Computed values

formula; space group; case; functional; result
La2TiPt3Ga4; P-4m2; -; DFT-r2SCAN; "energy above hull (E_hull) 60 meV atom⁻¹; cohesive energy of the solid 5.05 eV atom⁻¹; DOS at the Fermi level 0.62 per eV per atom; γ_band 14.6 mJ/(mol K²); density ρ 9.99 g/cm3; ΔH_f (incl. SOC) -0.946 eV atom⁻¹"
Y₂PtAu; Fm3̄m; -; PET-OMAD-S (machine-learned potential); "wavenumber of the lowest-lying optical phonon at the Brillouin zone centre (negative if imaginary) 43.29 cm-1; coefficient of linear expansion at 300 K averaged over the three principal axes 13.78 10⁻⁶/K; Grüneisen γ(300 K) 2.279; isobaric heat capacity at 300 K 100.36 J/(mol K); entropy S at T = 298.15 K 193.04 J/(mol K)"
Li₃UF₆; Cmcm; -; harmonic phonons (r²SCAN+U, with PBEsol+U's Born charges); "ratio of upper to lower edge of the lowest phonon band gap (r2SCAN+U, 1 if no gap) 1; vibrational zero-point energy at the r2SCAN+U level 53.5 meV atom⁻¹; vibrational entropy at 298 K (r2SCAN+U) 228 J/(mol K); phonon heat capacity at 298 K in the harmonic approximation (r2SCAN+U) 209 J/(mol K)"
Na2ZnB6O11; C2/c; -; DFT-r2SCAN; "S_vib at 50 K 24 J/(mol K); S_vib at 100 K 82 J/(mol K); S_vib at 200 K 196 J/(mol K); S_vib at 298 K 294 J/(mol K); S_vib at 600 K 534 J/(mol K); S_vib at 1000 K 756 J/(mol K)"
BaPd₄In₂Sn; R3̄m; -; DFT-r2SCAN; "energy above hull (E_hull) 117 meV atom⁻¹; cohesive energy of the solid 3.88 eV atom⁻¹; DOS at the Fermi level 0.50 per eV per atom; γ_band 9.52 mJ/(mol K²); density ρ 8.58 g/cm3; ΔH_f (incl. SOC) -0.562 eV atom⁻¹"
TlSrVO4; P212121; -; DFT-r2SCAN; "S_vib at 50 K 28.0 J/(mol K); S_vib at 100 K 72.8 J/(mol K); S_vib at 200 K 144.2 J/(mol K); S_vib at 298 K 196.7 J/(mol K); S_vib at 600 K 303.8 J/(mol K); S_vib at 1000 K 388.5 J/(mol K)"
ScTi₂ZnN; P4/mmm; -; DFT-r2SCAN; "energy above hull (E_hull) 45 meV atom⁻¹; cohesive energy of the solid 4.93 eV atom⁻¹; DOS at the Fermi level 0.48 per eV per atom; γ_band 5.65 mJ/(mol K²); density ρ 4.99 g/cm3"
Ca₂Cu₂In; C2/c; -; DFT-r2SCAN; "energy above hull (E_hull) 28 meV atom⁻¹; cohesive energy of the solid 3.16 eV atom⁻¹; DOS at the Fermi level 0.60 per eV per atom; γ_band 7.05 mJ/(mol K²); density ρ 4.80 g/cm3"
Ca₄AsNTe; Cmcm; -; r²SCAN+rVV10; "S_vib at 50 K 24.5 J/(mol K); S_vib at 100 K 78.4 J/(mol K); S_vib at 200 K 166.6 J/(mol K); S_vib at 298 K 228.2 J/(mol K); S_vib at 600 K 344.4 J/(mol K); S_vib at 1000 K 431.9 J/(mol K)"
Ta₆VW; Cmmm; -; DFT-r2SCAN; "energy above hull (E_hull) 58 meV atom⁻¹; cohesive energy of the solid 7.56 eV atom⁻¹; DOS at the Fermi level 1.00 per eV per atom; γ_band 18.80 mJ/(mol K²); density ρ 15.83 g/cm3; ΔH_f (incl. SOC) -0.009 eV atom⁻¹"
BaNi2Ge; Pmmn; -; DFT-r2SCAN; "S_vib at 50 K 20.8 J/(mol K); S_vib at 100 K 57.2 J/(mol K); S_vib at 200 K 113.2 J/(mol K); S_vib at 298 K 150.0 J/(mol K); S_vib at 600 K 218.0 J/(mol K); S_vib at 1000 K 268.4 J/(mol K)"
Sr3RhCu3; C2/m; -; DFT-r2SCAN; "energy above hull (E_hull) 69 meV atom⁻¹; cohesive energy of the solid 3.30 eV atom⁻¹; DOS at the Fermi level 0.39 per eV per atom; γ_band 6.44 mJ/(mol K²); density ρ 5.28 g/cm3"
NbCo₃Ge₂; P4/mmm; -; PBEsol+DMFT; Sommerfeld coefficient 21.618 mJ/(mol K²)
MnNi5As; P4/mmm; -; PBEsol, harmonic; "ratio of upper to lower edge frequency of the lowest phonon band gap (PBEsol, 1 if no gap) 1; PBEsol zero-point energy 37.9 meV atom⁻¹; PBEsol vibrational entropy S_vib at 298 K 196.0 J/(mol K); harmonic volumetric specific heat at 298 K calculated with PBEsol 3.235 MJ/(m³·K)"
Ta₂CoRu₅; I4/mmm; under an applied pressure of 1.5 GPa; PBEsol+DMFT; Sommerfeld coefficient 27.104 mJ/(mol K²)
Pd₅AuP₂; Immm; -; DFT-r2SCAN; "energy above hull (E_hull) 35 meV atom⁻¹; cohesive energy of the solid 4.25 eV atom⁻¹; DOS at the Fermi level 0.39 per eV per atom; γ_band 7.44 mJ/(mol K²); density ρ 10.54 g/cm3; ΔH_f (incl. SOC) -0.404 eV atom⁻¹"